Task: estimate the DFT-r2SCAN result for Ca3Ni2P3 (Cmcm).
Answer: ρλ along the worst axis 152 ×10⁻¹⁶ Ω m²